Calculated properties

[r²SCAN+rVV10 shifted to the HSE06 gap] triclinic C11H16Cl2CuN4 [No. 2]: photon energy hν at the 1 per micron onset of direct absorption = 3.21 eV, calculated absorption onset energy minus bandgap = 0.01 eV, photon energy hν at the 10 per micron onset of direct absorption = 5.27 eV, α_direct at λ = 589 nm = 0.00 per μm, ideal solar conversion efficiency of a 0.5 micron thick PV cell without phonon-assisted absorption = 2.1 %
[r²SCAN shifted to the HSE06 gap] CsCdAsO4 [P21/m]: photon energy hν at the 1 per micron onset of direct absorption = 4.82 eV, calculated absorption onset energy minus bandgap = 0.43 eV, photon energy hν at the 10 per micron onset of direct absorption = 5.52 eV, α_direct at λ = 589 nm = 0.00 per μm, ideal solar conversion efficiency of a 0.5 micron thick PV cell without phonon-assisted absorption = 0.0 %
[r²SCAN+rVV10 shifted to the HSE06 gap] trigonal KLiPuCl6 [No. 163]: photon energy hν at the 1 per micron onset of direct absorption = 3.47 eV, calculated absorption onset energy minus bandgap = 0.49 eV, photon energy hν at the 10 per micron onset of direct absorption = 4.13 eV, α_direct at λ = 589 nm = 0.00 per μm, ideal solar conversion efficiency of a 0.5 micron thick PV cell without phonon-assisted absorption = 1.8 %
[r²SCAN shifted to the HSE06 gap] triclinic LiUO2(PO4) (lithium uranyl phosphate) [No. 2]: photon energy hν at the 1 per micron onset of direct absorption = 4.55 eV, calculated absorption onset energy minus bandgap = 0.33 eV, photon energy hν at the 10 per micron onset of direct absorption = 4.79 eV, α_direct at λ = 589 nm = 0.00 per μm, ideal solar conversion efficiency of a 0.5 micron thick PV cell without phonon-assisted absorption = 0.0 %
[r²SCAN+rVV10 shifted to the HSE06 gap] monoclinic K2CeCl8 [No. 12]: photon energy hν at the 1 per micron onset of direct absorption = 3.22 eV, calculated absorption onset energy minus bandgap = 0.21 eV, photon energy hν at the 10 per micron onset of direct absorption = 3.59 eV, α_direct at λ = 589 nm = 0.00 per μm, ideal solar conversion efficiency of a 0.5 micron thick PV cell without phonon-assisted absorption = 2.5 %
[r²SCAN shifted to the HSE06 gap] tetragonal Rb2Mg2HF5 [No. 123]: photon energy hν at the 1 per micron onset of direct absorption = 7.60 eV, calculated absorption onset energy minus bandgap = 0.13 eV, photon energy hν at the 10 per micron onset of direct absorption = 7.85 eV, α_direct at λ = 589 nm = 0.00 per μm, ideal solar conversion efficiency of a 0.5 micron thick PV cell without phonon-assisted absorption = 0.0 %
[r²SCAN+rVV10 shifted to the HSE06 gap] triclinic C6H13N3O9S2 [No. 2]: photon energy hν at the 1 per micron onset of direct absorption = 4.54 eV, calculated absorption onset energy minus bandgap = 0.02 eV, photon energy hν at the 10 per micron onset of direct absorption = 5.45 eV, α_direct at λ = 589 nm = 0.00 per μm, ideal solar conversion efficiency of a 0.5 micron thick PV cell without phonon-assisted absorption = 0.0 %
[r²SCAN shifted to the HSE06 gap] monoclinic K2Dy(CO3)(PO4) [No. 11] (remark: 4f levels left out): photon energy hν at the 1 per micron onset of direct absorption = 7.13 eV, calculated absorption onset energy minus bandgap = 0.89 eV, photon energy hν at the 10 per micron onset of direct absorption = 8.04 eV, α_direct at λ = 589 nm = 0.00 per μm, ideal solar conversion efficiency of a 0.5 micron thick PV cell without phonon-assisted absorption = 0.0 %
[r²SCAN shifted to the HSE06 gap] monoclinic Y2CuB4O10 [No. 14]: photon energy hν at the 1 per micron onset of direct absorption = 3.96 eV, calculated absorption onset energy minus bandgap = 0.13 eV, photon energy hν at the 10 per micron onset of direct absorption = 5.02 eV, α_direct at λ = 589 nm = 0.00 per μm, ideal solar conversion efficiency of a 0.5 micron thick PV cell without phonon-assisted absorption = 0.0 %
[r²SCAN+U+rVV10 shifted to the HSE06 gap] trigonal MgNi(OH)2Cl2 [No. 156]: photon energy hν at the 1 per micron onset of direct absorption = 5.42 eV, calculated absorption onset energy minus bandgap = 0.92 eV, photon energy hν at the 10 per micron onset of direct absorption = 5.48 eV, α_direct at λ = 589 nm = 0.00 per μm, ideal solar conversion efficiency of a 0.5 micron thick PV cell without phonon-assisted absorption = 0.0 %
[r²SCAN shifted to the HSE06 gap] monoclinic Bi3TiSbO9 [No. 4]: photon energy hν at the 1 per micron onset of direct absorption = 4.45 eV, calculated absorption onset energy minus bandgap = 0.12 eV, photon energy hν at the 10 per micron onset of direct absorption = 4.56 eV, α_direct at λ = 589 nm = 0.00 per μm, ideal solar conversion efficiency of a 0.5 micron thick PV cell without phonon-assisted absorption = 0.0 %
[r²SCAN+U shifted to the HSE06 gap] monoclinic CuCrF5 [No. 12]: photon energy hν at the 1 per micron onset of direct absorption = 4.48 eV, calculated absorption onset energy minus bandgap = 0.22 eV, photon energy hν at the 10 per micron onset of direct absorption = 4.60 eV, α_direct at λ = 589 nm = 0.00 per μm, ideal solar conversion efficiency of a 0.5 micron thick PV cell without phonon-assisted absorption = 0.0 %
[r²SCAN+U shifted to the HSE06 gap] trigonal KLiUBr6 [No. 163]: photon energy hν at the 1 per micron onset of direct absorption = 3.15 eV, calculated absorption onset energy minus bandgap = 0.01 eV, photon energy hν at the 10 per micron onset of direct absorption = 4.05 eV, α_direct at λ = 589 nm = 0.00 per μm, ideal solar conversion efficiency of a 0.5 micron thick PV cell without phonon-assisted absorption = 0.7 %
[r²SCAN+rVV10 shifted to the HSE06 gap] tetragonal Rb4Mg3Cl10 [No. 139]: photon energy hν at the 1 per micron onset of direct absorption = 6.40 eV, calculated absorption onset energy minus bandgap = 0.40 eV, photon energy hν at the 10 per micron onset of direct absorption = 7.49 eV, α_direct at λ = 589 nm = 0.00 per μm, ideal solar conversion efficiency of a 0.5 micron thick PV cell without phonon-assisted absorption = 0.0 %
[r²SCAN+rVV10 shifted to the HSE06 gap] hexagonal Eu2AtBr3 [No. 186]: photon energy hν at the 1 per micron onset of direct absorption = 3.13 eV, calculated absorption onset energy minus bandgap = 0.04 eV, photon energy hν at the 10 per micron onset of direct absorption = 3.49 eV, α_direct at λ = 589 nm = 0.00 per μm, ideal solar conversion efficiency of a 0.5 micron thick PV cell without phonon-assisted absorption = 3.2 %
[r²SCAN shifted to the HSE06 gap] ivsite (Na3(HSO4)(SO4)): photon energy hν at the 1 per micron onset of direct absorption = 8.71 eV, calculated absorption onset energy minus bandgap = 1.53 eV, photon energy hν at the 10 per micron onset of direct absorption = 9.53 eV, α_direct at λ = 589 nm = 0.00 per μm, ideal solar conversion efficiency of a 0.5 micron thick PV cell without phonon-assisted absorption = 0.0 %